PET-OMat-S (machine-learned potential) run on Ce2PdIn8 (space group P4/mmm) finished: cell volume V (Z = 1) = 276.6 Å³, volume per atom = 25.14 Å³
PBE+U run on Gd5Zn2Sn (space group I4/mcm) finished: cell volume (Z = 4) = 879.4 Å³
r²SCAN run on NaLuS2 (space group R-3m) finished: conventional cell volume (hexagonal axes) = 259.2 Å³, number of formula units Z = 3
r²SCAN run on GeAs2Te4 (space group R-3m) finished: volume of the conventional unit cell (hexagonal axes) = 606.3 Å³, number of atoms in the cell = 21, volume per atom = 28.87 Å³
PBE run on Zn3SiO5 (space group P4/nmm) finished: volume of the conventional unit cell = 198.0 Å³, number of atoms in the cell = 18, volume per atom = 11.00 Å³
PBEsol run on Co2Si (space group Pnma) finished: conventional cell volume = 123.0 Å³, number of atoms in the cell = 12
PBEsol run on Pb2In3GaO8 (space group R-3m) finished: unit cell volume (hexagonal axes) = 605.9 Å³, number of formula units Z = 3
PBEsol run on BiTiO3 (space group P4mm) finished: conventional cell volume (5 atoms) = 62.62 Å³
LDA run on Hf3Ir2PdGaAl2 (space group Amm2) finished: unit-cell volume = 294.7 Å³, number of formula units Z = 2
r²SCAN run on KNaV2O6 (space group C2/c) finished: unit cell volume = 594.0 Å³, number of formula units Z = 4, volume per atom = 14.85 Å³
r²SCAN run on Hf2ZrC3 (space group C2/m) finished: unit cell volume (Z = 2) = 151.8 Å³
BLYP run on CaZnGa2Al (space group I-4m2) finished: unit cell volume (10 atoms) = 208.2 Å³, volume per atom = 20.82 Å³